First-principles data

Compound & Symmetry & Case & Theory & Result \\
\hline
tetragonal Sr10Mg21Ge15 & No. 87 & - & DFT (LDA) & magnetic moment per atom 0.0 μ_B/atom \\
trigonal MnSnTeO6 & No. 150 & - & hybrid DFT (HSE06) & calculated lowest direct bandgap 2.05 eV; calculated band gap with SOC 2.06 eV \\
Cd4Zn2S3Te3 & Cm & -1% biaxial strain in the (001) plane & PET-OMat-S (machine-learned potential) & volume per atom 28 Å³/atom \\
hexagonal Nb2FeNi3 & No. 194 & - & r2SCAN + SOC & Fe orbital moment for magnetization along the c axis 0.045 μB; orbital moment μ_L of Ni for spins parallel to the a axis 0.024 μB \\
monoclinic CuGeSiP3 & No. 8 & - & DFT (r2SCAN) & r.m.s. amplitude of vibration of silicon parallel to the a axis at 298 K 0.076 Å; rms displacement of Si along the b axis at 298 K 0.078 Å; root mean square atomic displacement (Si, ∥ c, 298 K) 0.077 Å; r.m.s. amplitude of vibration of phosphorus parallel to the a axis at 298 K 0.077 Å; rms displacement of P along the b axis at 298 K 0.079 Å; root mean square atomic displacement (P, ∥ c, 298 K) 0.077 Å \\
Cs3KAu2AsP & Pm & +2% biaxial strain in the (001) plane & DFT (r2SCAN) & lowest zone-center optical phonon frequency (negative if imaginary) 26.77 cm-1 \\
CuBeCr4Se8 & F-43m & - & DFT (r2SCAN) & formation energy per atom -0.8 eV per atom \\
tetragonal Y2Cu4Ga3Si & No. 115 & - & DFT (r2SCAN) & ε″ (interband, 0.5 eV) 56; ε″ (interband, 0.75 eV) 36; ε″ (interband, 1 eV) 25; ε″ (interband, 1.25 eV) 17; ε″ (interband, 1.5 eV) 14; ε″ (interband, 2 eV) 14 \\
PdNiCuSn & Pmmm & Ag substituting for Pd, 12.5% Ag & r2SCAN+rVV10 & N(E) within ~0.4 eV of E_F 0.424 states/eV per atom \\
orthorhombic MnAlCrO4 & No. 74 & - & r2SCAN+U and HSE06 & wavenumber of the most intense infrared band 423 cm-1; highest infrared intensity among the vibrational modes 796 km/mol; total IR intensity 4846 km/mol; maximum polar LO phonon wavenumber 759 cm-1 \\
orthorhombic AgNiF3 & No. 62 & 300 K & r2SCAN+U & κ_L along a in a single 100 nm grain 1.5 W/m-K; κ_L ∥ b (within one 100 nm grain) 1.5 W/m-K; lattice thermal conductivity κ_L of an individual 100 nm crystallite along the c axis 1.4 W/m-K \\
trigonal Li2TeCl6 & No. 163 & - & DFT (LDA) & effective mass of electrons 1.25 m_e \\